Calculated properties

formula  symmetry  theory  result
TiPo3O8  Ia-3  DFT-HSE06  electronic permittivity 5.61; lowest optical vibration at Γ 56 cm⁻¹; highest vibration at Γ, with the longitudinal shift 795 cm⁻¹
VP2O7  Fdd2  DFT-HSE06  electronic permittivity 2.69; refractive index 1.64; birefringence 0.018; reflectance below the gap 0.059; electronic polarisability 11.0 Å³ per formula unit